Compound & Space group & Method & Remark & X-ray absorption cross section at the first maximum of the oxygen K edge from the Bethe–Salpeter equation [Mb] \\
\hline
Nd2Ti2O5S2 & I4/mmm & the Bethe-Salpeter equation for an X-ray absorption spectrum (on r²SCAN's bands) & at one of O's 2 sites & 1.63 \\
Ba3Bi2TeO9 & P-3c1 & the Bethe-Salpeter equation for an X-ray absorption spectrum (on r²SCAN's bands) & at one of O's 2 sites & 1.24 \\